Simulation summary

With anisotropic Eliashberg theory in r2SCAN, we obtain for Ti$_{2}$AlN (space group P6$_{3}$/mmc, #194) an anisotropic Eliashberg T$_{c}$ (r2SCAN, with any spin-orbit correction) of 0.0 K.
With r²SCAN, we obtain for HfAuAl$_{2}$ (space group P4/mmm, #123) an Im ε$_{inter}$ at ħω = 3 eV of 16 and an Im ε$_{inter}$ at ħω = 5 eV of 11.